First-principles data

DFT-r2SCAN predicts that wurtzstannite CZTS has a hole Fröhlich polaron binding energy of 15 meV and an electron polaron binding energy (Fröhlich model) of 6 meV.
PET-OMat-S (machine-learned potential) predicts that Ga₃AuMg₂ (No. 25) (remark: doubtful: it relaxed to a cell whose proportions differ from the given one's by over 8%) has an E_f of -0.25 eV per atom.
DFT-r2SCAN predicts that VFeRh4Zn2 (P4/mmm) has an E_f of -0.47 eV per atom.
DFT-r2SCAN gives InIr₈Y₃ (No. 160) a ratio of absorption cross-section to particle volume for a small sphere suspended in water at wavelengths of 400 to 700 nm of 13 μm²/μm³ and a ratio of absorption cross-section to particle volume for a small sphere suspended in water at wavelengths of 700 to 1350 nm of 3.1 μm²/μm³.
DFT-r2SCAN gives RuCaBN (No. 129) a width of the photon-energy range with hyperbolic dispersion of 1.78 eV and a ⟨ε2^inter⟩ (800–2500 nm) of 19.
DFT-r2SCAN predicts that GaFe₃Zr₂ (No. 194) has a NN Fe–Fe separation of 2.45 Å, a distance between the nearest iron and gallium atoms of 2.55 Å and a distance between the nearest zirconium and iron atoms of 2.95 Å.
DFT-r2SCAN gives Mg2Ni2Sn (Immm) a spectral reflectance R(λ) at 450 nm of 51 %, a spectral reflectance R(λ) at 550 nm of 50 %, a spectral reflectance R(λ) at 633 nm of 54 % and a spectral reflectance R(λ) at 650 nm of 55 %.
r2SCAN+rVV10 predicts that CsGdZnTe3 (Cmcm) (at 300 K) has a cubic-to-harmonic force ratio in percent at classical thermal displacements of 22, a four-phonon scattering as a percentage of all scattering of heat-carrying phonons of 12 and a percentage of lattice thermal conductivity from wave-like tunnelling of 7.